Computed values

Na2Np2VS6 [C2/m] was studied in r²SCAN, where its V–S nearest-neighbor distance equals 2.53 Å, its Np–S nearest-neighbor distance equals 2.70 Å and its Na–S nearest-neighbor distance equals 2.87 Å.
Within r²SCAN, Hf4CuGaC2 [P-6m2] is found to have a Hf–C nearest-neighbor distance of 2.25 Å, a Hf–Cu nearest-neighbor distance of 2.77 Å and a Hf–Ga nearest-neighbor distance of 2.92 Å.